First-principles data

compound & symmetry & system & method & remark & result & experiment \\
\hline
15R-SiC & R3m & B on Si's site, site 3a at 0 0 0.53 & r2SCAN with HSE06 band edges & further charges may be stable & (−/0) level relative to the valence band maximum 0.47 eV; (−/0) level's depth below the conduction band minimum 2.38 eV & SiC (15R, R3m): defect level above the valence band 0.39 eV (for B, acceptor, shallow level), defect level above the valence band 0.7 eV (for B, acceptor) \\
FeSeCl$_{7}$ & P1, no. 1 & - & r2SCAN+U+rVV10 & - & Curie point temperature 4.1 K; molecular-field ordering temperature 7.9 K; T$_{CW}$ -8.4 K; bandwidth of spin-wave excitations 0.81 meV & - \\